At the DFT (PBEsol) level, tetragonal GaPd$_2$ZnSr in I-4m2, no. 119 shows a volume of the unit cell (Z = 2) of 196.1 Å³ and a volume per atom of 19.61 Å³.
At the DFT (r2SCAN) level, tetragonal lutetium orthotantalate (LuTaO$_4$) in I-4m2, no. 119 shows a cell volume of 170.6 Å³, a number of atoms in the cell of 12 and a volume per atom of 14.22 Å³.
According to DFT (r2SCAN), W2Re in Cmmm has a cell volume (Z = 4) of 186.2 Å³ and a volume per atom of 15.52 Å³.
At the DFT (PBEsol) level, V2NbCo3 in P4/mmm shows a cell volume (6 atoms) of 73.44 Å³.
According to DFT (r2SCAN), Pb$_2$Ni$_3$Se$_2$ shandite has a cell volume (hexagonal axes) of 396.9 Å³ and a number of formula units Z of 3.
According to BLYP, L12 AuAg$_3$ has a unit cell volume (Z = 1) of 77.38 Å³ and a volume per atom of 19.34 Å³.
At the PET-OMAD-S (machine-learned potential) level, rhombohedral In$_4$PSb$_3$ in R3m, no. 160 shows a unit cell volume (hexagonal axes) of 771.9 Å³ and a number of formula units Z of 3.
According to MACE-MPA-0 (machine-learned potential), rhombohedral PtSrGe$_2$ in R-3m, no. 166 has a cell volume (hexagonal axes, Z = 3) of 267.3 Å³ and a volume per atom of 22.28 Å³.
At the PET-MAD-S 1.6 (machine-learned potential) level, orthorhombic SnGeSi$_2$O$_8$ in Cmm2, no. 35 shows a conventional cell volume (24 atoms) of 220.5 Å³.
At the DFT (r2SCAN) level, Tm6TaO12 in R-3 shows a volume of the conventional unit cell (hexagonal axes, Z = 3) of 733.0 Å³.
According to DFT (PBE), hafnium zirconate (HfZrO$_4$) in C2/m, no. 12 has a unit cell volume (24 atoms) of 357.0 Å³ and a volume per atom of 14.88 Å³.
According to PBE+D3(BJ), monoclinic BiLiBr$_4$ in C2/m, no. 12 has a cell volume V (Z = 2) of 355.9 Å³ and a volume per atom of 29.66 Å³.